Simulation summary

trigonal Hg2ZnTe3 (P3m1) by GGA-PBEsol → cell volume 193.6 Å³, number of atoms in the cell 6
monoclinic Au2Pd3Sn2 (C2/m) by GGA-PBEsol → volume of the conventional unit cell (Z = 2) 239.1 Å³
MgBeS2 (Pmn21) by r2SCAN+rVV10 → cell volume (32 atoms) 513.3 Å³
rhombohedral Ca2Pt3In (R-3m) by GGA-PBEsol → unit-cell volume (hexagonal axes, 18 atoms) 351.4 Å³
cubic Cu6GeAs (Fm-3m) by LDA → cell volume (Z = 4) 383.7 Å³
rhombohedral Li2HfCl6 (R-3) by HSE06+D3 → cell volume (hexagonal axes) 621.7 Å³, number of formula units Z 3, volume per atom 23.03 Å³
CaSe2 (Cmcm) by r²SCAN → cell volume 320.0 Å³, number of atoms in the cell 12
monoclinic Cs4EuSi2Te6 (C2) by GGA-PBE → unit cell volume 1144 Å³, number of atoms in the cell 26
tetragonal CsLiCdTe2 (I-4m2) by HSE06 → cell volume V (Z = 2) 346.0 Å³
cubic AlW3 (Fm-3m) by GGA-PBEsol → conventional cell volume (Z = 4) 245.9 Å³
cubic CsTl2Cl6 (Fd-3m) by HSEsol → volume of the unit cell 2652 Å³, number of formula units Z 8
zinc-blende AlP (F-43m) by MS2 → unit cell volume (Z = 4) 164.1 Å³
trigonal BaMg2P2 (P-3m1) by LDA → unit cell volume 120.7 Å³, number of formula units Z 1
orthorhombic TiTaCu5Pt (Pmm2) by r²SCAN → cell volume V 108.7 Å³, number of formula units Z 1
monoclinic Sb4SSe2Te3 (Cm) by PET-OMat-S+D3(BJ) (machine-learned potential) → conventional cell volume 571.0 Å³, number of atoms in the cell 20
rhombohedral Ba4RuO6 (R-3c) by r²SCAN → unit cell volume (hexagonal axes, 66 atoms) 1149 Å³
Ta3VW4 (P4/mmm) by PET-OMAD-S (machine-learned potential) → unit cell volume (8 atoms) 127.7 Å³, volume per atom 15.97 Å³
Dy2MgO2Cl4 (P-4m2) by r2SCAN+rVV10 → volume of the conventional unit cell 181.3 Å³, number of formula units Z 1, volume per atom 20.15 Å³
trigonal TiMo2C2 (P-3m1) by r²SCAN → unit cell volume 57.15 Å³, number of atoms in the cell 5, volume per atom 11.43 Å³
monoclinic TlNbOBr4 (C2) by r2SCAN+rVV10 → unit cell volume (14 atoms) 378.5 Å³, volume per atom 27.04 Å³
monoclinic Pt3Se4TeS (Cm) by r2SCAN+D3(BJ) → cell volume (18 atoms) 380.2 Å³
monoclinic La6NiTe5 (C2/m) by r2SCAN+rVV10 → cell volume 785.5 Å³, number of formula units Z 2
monoclinic BiGaO3 (Cm) by r2SCAN+rVV10 → conventional cell volume 128.3 Å³, number of formula units Z 2, volume per atom 12.83 Å³
hexagonal HfNi2Ge (P63/mmc) by GGA-PBEsol → unit cell volume (Z = 2) 110.7 Å³